tetragonal ZnCN2 [I-4m2, #119] by r2SCAN => ρ 3.37 g/cm³, formation energy with respect to competing phases 5 meV per atom, cohesive energy per atom 4.81 eV atom⁻¹
monoclinic Ag2NiO2 [C2/m, #12] by r2SCAN => ρ 8.53 g/cm³, formation energy with respect to competing phases 34 meV per atom, cohesive energy per atom 3.83 eV atom⁻¹, density of states at the Fermi level 0.32 per eV per atom
rhombohedral SiF [R-3m, #166] by r2SCAN+rVV10 => ρ 2.11 g/cm³, cohesive energy per atom 4.64 eV atom⁻¹
cubic KYbF3 [Pm-3m, #221] by r2SCAN => ρ 4.86 g/cm³, formation energy with respect to competing phases 85 meV per atom, cohesive energy per atom 4.64 eV atom⁻¹
monoclinic RbCaZr2F11 [Cm, #8] by r2SCAN => ρ 3.72 g/cm³, formation energy with respect to competing phases 38 meV per atom, cohesive energy per atom 5.56 eV atom⁻¹
tetragonal Li2HgO2 [I4/mmm, #139] by PBE => ρ 5.58 g/cm³, cohesive energy per atom 3.32 eV atom⁻¹
MgZnGe2As4 [I-4] by r2SCAN+rVV10 => ρ 4.75 g/cm³, formation energy with respect to competing phases 19 meV per atom, cohesive energy per atom 3.25 eV atom⁻¹
orthorhombic HoZn2 [Imma, #74] by PBE => ρ 8.26 g/cm³, formation energy with respect to competing phases -41 meV per atom, density of states at the Fermi level 0.61 per eV per atom
monoclinic CsBaNiO3 [P21/m, #11] by r2SCAN+U => ρ 5.29 g/cm³, formation energy with respect to competing phases 34 meV per atom
tetragonal BaIr2B2H [I4mm, #107] by r2SCAN => ρ 10.26 g/cm³, formation energy with respect to competing phases -30 meV per atom, cohesive energy per atom 5.77 eV atom⁻¹, density of states at the Fermi level 0.37 per eV per atom
K2ThO3 [C2/m] by r2SCAN => ρ 5.33 g/cm³, formation energy with respect to competing phases -85 meV per atom, cohesive energy per atom 5.51 eV atom⁻¹ [measured: K2ThO3 (monoclinic, Li2TiO3 type, C2/c): density = 5.4 g/cm³ (experimental density)]
monoclinic Rb2HgBr4 [P21, #4] by r2SCAN+rVV10 => ρ 4.47 g/cm³, cohesive energy per atom 2.57 eV atom⁻¹
AgI [F-43m] by r2SCAN+rVV10 => ρ 5.63 g/cm³, cohesive energy per atom 2.56 eV atom⁻¹ [measured: density = 5.69 g/cm³ (miersite, cubic, 298 K, X-ray cell volume); AgI (phase not stated): cohesive energy = 109 kcal/mol]
rhombohedral Sn4SF6 [R3, #146] by rev-vdW-DF2 => ρ 4.82 g/cm³, formation energy with respect to competing phases 43 meV per atom
orthorhombic Ca2InN [Cmcm, #63] by r2SCAN => ρ 3.95 g/cm³, formation energy with respect to competing phases -19 meV per atom, cohesive energy per atom 3.68 eV atom⁻¹, density of states at the Fermi level 0.28 per eV per atom [measured: Ca2InN (orthorhombic): density = 3.915 g/cm³ (single crystal, 160 K, X-ray density from lattice parameters)]
Li3Ag3F13 [P-1] by r2SCAN => ρ 4.06 g/cm³, formation energy with respect to competing phases 29 meV per atom, cohesive energy per atom 3.07 eV atom⁻¹
monoclinic BaCaSi2O6 [C2/c, #15] by r2SCAN => ρ 4.01 g/cm³, formation energy with respect to competing phases 37 meV per atom, cohesive energy per atom 6.28 eV atom⁻¹
EuSiF6 [P-31c] by r2SCAN => ρ 4.20 g/cm³, formation energy with respect to competing phases 44 meV per atom, cohesive energy per atom 5.22 eV atom⁻¹
triclinic Hg2P2Se6 [P-1, #2] by r2SCAN+rVV10 => ρ 5.82 g/cm³, formation energy with respect to competing phases 11 meV per atom, cohesive energy per atom 2.64 eV atom⁻¹ [measured: Hg2P2Se6 (monoclinic, C2/c): density = 6.15 g/cm³ (calculated from X-ray cell)]
CaGeF6 [R-3] by r2SCAN => ρ 3.28 g/cm³, cohesive energy per atom 4.71 eV atom⁻¹
LuPd [Pnma], no spin by r2SCAN => ρ 11.26 g/cm³, cohesive energy per atom 5.16 eV atom⁻¹, density of states at the Fermi level 0.59 per eV per atom
orthorhombic Hg7Ga2H2Te9 [Amm2, #38] by r2SCAN+D4 => ρ 7.00 g/cm³, formation energy with respect to competing phases 60 meV per atom
double perovskite Pr2CoTiO6 by r2SCAN+U => ρ 6.58 g/cm³, formation energy with respect to competing phases -34 meV per atom
monoclinic Tl5O2I [P21/m, #11] by r2SCAN+rVV10 => ρ 9.01 g/cm³, cohesive energy per atom 3.02 eV atom⁻¹